compound; symmetry; theory; result
Cu2Zn; P-3m1; r2SCAN+D4; "cell volume 35.94 Å³; number of formula units Z 1"
HoV9Ge4; I4/mcm; DFT-PBE; "cell volume 877.5 Å³; number of atoms in the cell 56"
TiSi2O6; C2; DFT-PBEsol; "cell volume (18 atoms) 265.5 Å³; volume per atom 14.75 Å³"
Ni3In2Bi2; C2/m; DFT-PBE; "cell volume 282.2 Å³; number of formula units Z 2; volume per atom 20.16 Å³"